DFT results

At the PBEsol level, Be2Zn3Se5 (space group R3m, No. 160) shows a cell volume V (hexagonal axes) of 605.0 Å³, a number of atoms in the cell of 30 and a volume per atom of 20.17 Å³. According to r2SCAN, Ti2GaC MAX phase (space group P63/mmc, No. 194) has a cell volume V of 108.9 Å³ and a number of formula units Z of 2. According to r2SCAN, Ba3SrCa2 (space group P4/mmm, No. 123) has a cell volume V of 339.4 Å³, a number of formula units Z of 1 and a volume per atom of 56.56 Å³. According to SevenNet-0 (machine-learned potential), In4AsP3 (space group Cm, No. 8) has a cell volume V of 431.8 Å³, a number of formula units Z of 2 and a volume per atom of 26.99 Å³.